First-principles data

orthorhombic palladium diselenide
functional: r2SCAN+rVV10
volume of the conventional unit cell: 263.2 Å³
number of formula units Z: 4
volume per atom: 21.93 Å³